1. Mg8SeSTe6 (space group Pm), +2% uniaxial strain along [010], other dimensions held: HSE06 frequency of the lowest Γ-point optical mode (negative values denote imaginary frequencies) 45.63 cm^-1